Within r²SCAN+U, RbMo2Br4Cl3 in C2, No. 5 is found to have a magnetic moment per formula unit of 0.00 μB. Within r²SCAN+rVV10, ThSb2 in P4/nmm is found to have a magnetic moment per formula unit of 0.00 μB.